Calculated properties

r2SCAN+SOC predicts that holes in BaPd [Cmcm] (remark: The undoped crystal's own electrons and holes change the coefficient by 10 μV/K or more up to 10²⁰ per cm³ at 300 K, up to 10²¹ at 600 K and up to 10²¹ at 900 K, and the second set's often at heavier doping and lower temperature too. Those values hang on the overlap, and on giving electrons and holes the same relaxation time) has a thermoelectric power at 300 K and a carrier density of 1e+18 cm⁻³ of 28 μV/K, a thermoelectric power at 300 K and a carrier density of 1e+19 cm⁻³ of 29 μV/K, a thermoelectric power at 300 K and a carrier density of 1e+20 cm⁻³ of 33 μV/K and a thermoelectric power at 300 K and a carrier density of 1e+21 cm⁻³ of 30 μV/K. r2SCAN predicts that CoPdCu2N [P4/mmm] has a mean density of states in a window of roughly ±0.2 eV centred on EF of 0.337 states/eV per atom, an electron spin polarization in an energy window around EF of -61.46 % and a largest single-site spin moment (m_max) of 1.646 μ_B. HSE06 gives SnZr3Se6Te2 [P3m1] (at 4.5 GPa) a calculated energy gap of 0.00 eV. r2SCAN predicts that intermetallic Nb₃Cr₂Ru [P4/mmm] has a shortest Nb–Cr distance of 2.66 Å and a shortest Nb–Ru distance of 2.74 Å. PBEsol gives intermetallic Nb₄Ru₅Ag [C2/m] a wavenumber of the lowest-lying optical phonon at the Brillouin zone centre (negative if imaginary) of 75.46 cm^-1. r2SCAN+U predicts that the nickel palladium platinum oxide NiPdPt₂O₆ [Cmmm] has a modulus of rigidity (G) of 68.1 GPa, a Young's modulus of 185 GPa, a Poisson's coefficient ν of 0.36, a crystallographic density Dx of 9.75 g/cc, a bulk modulus B of 218 GPa and a universal anisotropy of 1.8. r2SCAN predicts that ordered Ba₀.₅Sr₀.₅PdGa [P3̄m1] has a reflectance dip wavelength of 410 nm and a minimum reflectance of the dip of 33 %. HSE06+SOC gives holes in ordered Mg₀.₂₅Hg₀.₇₅Se [P4̄3m] a (PF/τ)_max (600 K, abs(S) ≥ 100 μV/K) of 26 ×10¹⁰ W/(m K² s). r2SCAN predicts that Ag2HgSnS2TeSe [P1] has a heat of formation of -0.27 eV atom⁻¹. r2SCAN+U shifted to the HSE06 gap gives NiMoO(PO₄)₂ [Pnma] a calculated optical absorption onset relative to Eg of 0.13 eV, a direct contribution to the absorption coefficient at 589 nm of 0.00 per μm and an ideal PCE at 0.5 μm absorber thickness (direct transitions only) of 12.7 %. r2SCAN predicts that La2Ru2Ga [Cmce] has a L* value of 79, a CIELAB red-green coordinate a* of 1, a b* (CIELAB color) of 0.00 and a C*ab of 1. r2SCAN with HSE06 band edges gives Al vacancy in MgAl2SiN4 [I-42m] an E(2-/3-) - E_VBM of 3.40 eV and an E_CBM - E(2-/3-) of 1.09 eV. r2SCAN and r2SCAN+rVV10 gives cubic sodium selenoantimonate (remark: signs depend on the cell's orientation) a linear electro-optic coefficient r41 of -5.29 pm/V. r2SCAN+rVV10 gives SrGe₂F₆ [C2/m] an electron effective mass along a of 0.52 mₑ, an electron mass parallel to the b-axis of 1.1 mₑ and an effective mass of electrons along the ab-plane normal of 1.5 mₑ. r2SCAN gives intermetallic TiMnRh₂ [P4/mmm] a shortest Mn–Rh distance of 2.65 Å and a shortest Ti–Rh distance of 2.65 Å. r2SCAN predicts that intermetallic Cu₃Au₄Al [I4/mmm] has a reflectivity for light of wavelength 450 nm of 46 %, a reflectivity for light of wavelength 550 nm of 65 %, a reflectivity for light of wavelength 633 nm of 85 % and a reflectivity for light of wavelength 650 nm of 88 %. r2SCAN predicts that MgGaSnS4 [Imma] has an electronic density of states N(EF) with SO coupling of 0.24 per eV per atom. r2SCAN+rVV10 predicts that BiHgO₂Br [P2₁/m] has an effective hole mass parallel to b of 1.4 mₑ, a hole effective mass at 13° from the a axis of 1.8 mₑ and an effective mass of holes at 13° to the ab-plane normal of 6.0 mₑ. r2SCAN gives the strontium nickel germanide SrNiGe [P2₁3] a Vzz at the Sr nucleus of -1.60 ×10²¹ V/m², a ηQ(Sr) of 0.00, a magnitude of e²qQ/h at the Sr site of 11.8 MHz, a highest-frequency Sr NQR line of 1.97 MHz, a Vzz at the Ni nucleus of 0.16 ×10²¹ V/m² and a ηQ(Ni) of 0.00. r2SCAN+rVV10 predicts that the lithium plutonium tin selenide LiPuSn₂Se₄ [P2/m] has a shortest Li–Se distance of 2.86 Å, a shortest Pu–Se distance of 2.89 Å and a shortest Sn–Se distance of 2.99 Å. r2SCAN predicts that EuCdB₅O₁₀ [P2₁/c] (at 300 K) has a size of cubic forces relative to harmonic forces in per cent for classical thermal motion of 12, a four-phonon percentage of the total scattering rate of heat-carrying phonons of 5 and a percentage contribution of tunneling to thermal conductivity of 15. r2SCAN gives YZrN2 [P4/mmm] a mean atomic volume of 13.2 Å³/atom. r2SCAN gives Ti₂NiPt₂CuZn₂ [P4̄m2] a magnitude of e²qQ/h at the Ni site of 1.53 MHz, a highest-frequency Ni NQR line of 0.766 MHz, a Vzz at the Cu nucleus of -0.03 ×10²¹ V/m², a Vzz at the Zn nucleus of -0.35 ×10²¹ V/m², a ηQ(Zn) of 0.72 and a magnitude of e²qQ/h at the Zn site of 1.02 MHz. HSEsol predicts that the yttrium iron carbide YFe₂C₆ [P6/mmm] (on the lattice of YFe2O6) has a largest single-site spin moment (m_max) of 3.457 μ_B.